First-principles data

According to r²SCAN+rVV10, the (001) face of orthorhombic AcSCl (space group Pnma) has a surface energy σ of 0.63 J/m2.